Formula & Space group & Case & Method & Atomic volume [Å3/atom] \\
\hline
V$_{2}$Cr$_{3}$ & I4/mmm & -1% biaxial strain in the (110) plane & r2SCAN & 11.9 \\
Nb$_{0.5}$Mn$_{0.5}$Rh & P4/mmm & random substitutional alloy & r2SCAN & 15.0 \\
Rb2LiIrI6 & P-3m1 & at 1 GPa & r2SCAN & 36.2 \\
TaV2Te6 & C2/m & - & r²SCAN+rVV10 & 26.3 \\